* ordered K<sub>2</sub>ZnSn<sub>0.5</sub>Si<sub>0.5</sub> (space group Amm2): r2SCAN shifted to the HSE06 gap computed absorption onset energy minus bandgap 0.38 eV, optical absorption edge at 10 μm⁻¹ (direct transitions only) 1.90 eV, α<sub>direct</sub> at λ = 589 nm 28 per μm, ideal solar cell efficiency η (thickness L = 0.5 μm, direct absorption) 16.8 %
* PdScSb (space group P6<sub>3</sub>mc): r2SCAN average Bader volume of Sc 11.8 Å3, average Bader volume of Pd 22.1 Å3, average Bader volume of Sb 27.3 Å3
* TcMo<sub>3</sub>V<sub>4</sub> (space group I4/mmm): r2SCAN average energy of a set of vacancies 3.60 eV
* ordered Hg<sub>0.25</sub>Zn<sub>0.75</sub>O (space group Pmn2<sub>1</sub>): r2SCAN + spin-orbit coupling VB spin splitting 2 meV, VB spin-splitting coefficient α 0.41 eV Å, spin splitting of the conduction band 1 meV, spin-splitting parameter α of the conduction band 0.18 eV Å
* ZnHg2SSe2 (space group P3m1), at 3 GPa: MS-B86bl atomic volume 20.4 Å³/atom
* V2O5 (space group Pbam): r2SCAN stiffness matrix element C<sub>11</sub> 31.4 GPa, stiffness matrix element C<sub>12</sub> 37.4 GPa, stiffness matrix element C<sub>13</sub> 2.8 GPa, stiffness matrix element C<sub>22</sub> 111 GPa, stiffness matrix element C<sub>23</sub> 8.4 GPa, stiffness matrix element C<sub>33</sub> 174 GPa
* brezinaite (Cr<sub>3</sub>S<sub>4</sub>) (space group C2/m), (2 0 -1) surface, terminated by S over Cr: r2SCAN isotropic surface stress f (tensile positive) 1.2 N/m
* 2H-MoS<sub>2</sub> (space group P6<sub>3</sub>/mmc), H interstitial paired with Re at the Mo position: HSE06 (+2/0) level's depth below the conduction band minimum 1.10 eV
* TaFeSi (space group Pnma): r2SCAN average energy of a set of vacancies 2.08 eV
* B-type Er<sub>2</sub>SiO<sub>5</sub>: r2SCAN static relative permittivity 10.7
* AlCu<sub>3</sub> (space group Immm): r2SCAN Bader partial charge averaged over Cu sites -0.55 e, Bader partial charge averaged over Al sites 1.64 e
* Zn<sub>4</sub>Sr<sub>2</sub>Ba (space group Immm): r2SCAN Im ε<sub>inter</sub> at ħω = 3 eV 3.3, Im ε<sub>inter</sub> at ħω = 5 eV 3.1
* CuSc<sub>3</sub>SiSe<sub>7</sub> (space group P6<sub>3</sub>): N12 average electron effective mass 0.59 mₑ
* PdPt5Se12 (space group C2/m): r2SCAN+rVV10 modulus of elasticity in shear 25.8 GPa, Young modulus 65.2 GPa, Poisson's ratio 0.27, crystallographic density D<sub>x</sub> 8.56 g cm⁻³, hydrostatic bulk modulus 32.5 GPa, elastic anisotropy index Aᵁ 3.7
* Ni<sub>7</sub>VAs<sub>2</sub> (space group I4/mmm): r2SCAN maximum spin moment within an atomic sphere 0.73 μB
* Y4ZrCo5 (space group P4/mmm): r2SCAN formation energy -0.14 eV/atom